According to r2SCAN+U, ordered ErW0.125Mo0.875O3 (P1, No. 1) has a density of 8.81 g/cm³ and an energy above competing phases of 33 meV/atom.

According to r2SCAN meta-GGA, CaPd2Sn2 (P4/nmm, No. 129) has a density of 7.31 g/cm³.

According to r2SCAN meta-GGA, Pt4Bi3Sb5 (P-1) has a density of 11.43 g/cm³, an energy above competing phases of 12 meV/atom, a cohesive energy of 3.95 eV/atom and a states at Fermi level of 0.12 per eV per atom.

At the r2SCAN meta-GGA level, SrPbHg6Ti8O24 (R3, No. 146) shows a density of 7.42 g/cm³, an energy above competing phases of 65 meV/atom and a cohesive energy of 5.12 eV/atom.

According to r2SCAN+rVV10, CsCrP2Se7 (C2, No. 5) has a density of 4.23 g/cm³.

According to r2SCAN meta-GGA, SrAl2O4 (Fd-3m, No. 227) has a density of 4.21 g/cm³, an energy above competing phases of 326 meV/atom and a cohesive energy of 5.90 eV/atom.

At the r2SCAN meta-GGA level, Fe8GaGe (P4/m) shows a density of 8.03 g/cm³, an energy above competing phases of 69 meV/atom, a cohesive energy of 4.42 eV/atom and a states at Fermi level of 0.65 per eV per atom.

At the r2SCAN meta-GGA level, Mn4GaSe8 (F-43m, No. 216) shows a density of 5.32 g/cm³, an energy above competing phases of 25 meV/atom, a cohesive energy of 3.49 eV/atom and a states at Fermi level of 0.24 per eV per atom.

According to r2SCAN+rVV10, Zr2TiS3Cl3 (P2/c) has a density of 3.67 g/cm³, an energy above competing phases of 17 meV/atom and a cohesive energy of 5.28 eV/atom.

At the r2SCAN meta-GGA level, Sc6Co2Pd (Immm, No. 71) shows a density of 4.78 g/cm³.

According to r2SCAN meta-GGA, KNbO3 (R-3, No. 148) has a density of 3.933 g/cm³, a mean distance to the nearest neighbour of 2.056 Å, a lattice constant a of 5.456 Å, a lattice constant c of 17.69 Å and a mean distance from the K site to its 5 nearest neighbours of 2.705 Å. In experiments on KNbO3 (distorted perovskite, Amm2), the density is 4.62 g/cm³.

According to r2SCAN+rVV10, Hf2MoO7 (P2_1/c, No. 14) has a density of 8.01 g/cm³, an energy above competing phases of 53 meV/atom and a cohesive energy of 7.04 eV/atom.

According to r2SCAN+rVV10, cubic double perovskite Ba2YBiO6 has a density of 7.04 g/cm³, an energy above competing phases of 7 meV/atom and a cohesive energy of 5.59 eV/atom.

According to r2SCAN meta-GGA, Cu2Mg3S4 (P4_2/nmc, No. 137) has a density of 3.06 g/cm³, an energy above competing phases of 73 meV/atom and a cohesive energy of 3.87 eV/atom.

At the r2SCAN meta-GGA level, Tb3FeCr2Te4 (P4mm, No. 99) shows a density of 7.82 g/cm³, an energy above competing phases of 448 meV/atom and a states at Fermi level of 0.36 per eV per atom.

At the r2SCAN meta-GGA level, ordered Ca2BO3Br0.5Cl0.5 (P3m1, No. 156) shows a density of 3.001 g/cm³, a mean distance to the nearest neighbour of 1.889 Å, a lattice constant a of 5.118 Å, a lattice constant c of 9.592 Å and a mean distance from the Ca site to its first shell of neighbours of 2.504 Å.

At the r2SCAN+rVV10 level, amorphous Si78La22 oxynitride with 16% N (remark: a learned potential made the glass) shows a density of 3.513 g/cm³, a Young's modulus of 86.812 GPa, a mean coordination of the cations of 4.588, a mean bond length of 1.928 Å and a formation energy of -2.817 eV/atom.

According to r2SCAN meta-GGA, monoclinic CoGe has a density of 8.43 g/cm³, an energy above competing phases of 58 meV/atom, a cohesive energy of 4.35 eV/atom and a states at Fermi level of 0.48 per eV per atom. As measured, CoGe (C2/m) has a density of 8.24 g/cm³ (Ni3Sn4 type, pycnometric).

At the r2SCAN+U+rVV10 level, MgMo2O4 (Fd-3m) shows a density of 5.54 g/cm³ and an energy above competing phases of 6 meV/atom.

According to r2SCAN+rVV10, Nb2Co3As6 (C2/m, No. 12) has a density of 7.95 g/cm³, a cohesive energy of 4.54 eV/atom and a states at Fermi level of 0.443 per eV per atom.

At the r2SCAN meta-GGA level, Mg2Rh5PtB2 (P4/mbm, No. 127) shows a density of 9.81 g/cm³.

According to r2SCAN+rVV10, BaSrSiS4 (P2_1/m, No. 11) has a density of 3.55 g/cm³, an energy above competing phases of -13 meV/atom and a cohesive energy of 4.93 eV/atom.

At the r2SCAN meta-GGA level, Ga2OF4 (P2_1/c, No. 14) shows a density of 4.52 g/cm³, an energy above competing phases of 84 meV/atom and a cohesive energy of 4.34 eV/atom.

According to r2SCAN meta-GGA, NiPd5 (P-6m2, No. 187) has a density of 11.34 g/cm³, an energy above competing phases of 34 meV/atom, a cohesive energy of 4.17 eV/atom and a states at Fermi level of 1.04 per eV per atom.